Calculated properties

Calculations on MgZrPt2Sb2 (I-42d) (at 300 K) with r2SCAN yield a lattice contribution to the thermal conductivity along a within one grain of size 100 nm of 4.3 W/m·K, a lattice thermal conductivity along the b axis within a single 100 nm grain of 4.3 W/m·K and a phonon thermal conductivity in the c direction inside one 100 nm grain of 4.0 W/m·K.